DFT (r2SCAN) predicts that santarosaite (copper metaborate) has a Cu root mean square displacement (1D RMSD) at 298 K of 0.064 angstrom, a B root mean square displacement (1D RMSD) at 298 K of 0.058 angstrom and an O root mean square displacement (1D RMSD) at 298 K of 0.062 angstrom. r2SCAN+rVV10 gives C7H13BCl3NTi (No. 4) a hull distance of 126 meV atom⁻¹, a cohesive energy (E_coh) of 4.46 eV/atom and a density ρ of 1.57 g/cc. hybrid DFT (HSE06) gives a Lu antisite on the Ba site (Lu_Ba) in Lu4Ba3O9 (No. 155) (remark: The perfect crystal gains by a distortion that a defect or a carrier set off in another calculation, so it is probably unstable at 0 K, and these numbers are for the undistorted form; From another starting structure this defect rearranged the whole cell, so a lower form exists, its energies are upper limits, and its levels may be wrong) a (+1/0) level relative to the valence band maximum of 4.11 eV and a (+1/0) level's depth below the conduction band minimum of 0.59 eV. optB88-vdW predicts that CoNb2 (No. 140) has a volume per atom of 16 Å^3/atom.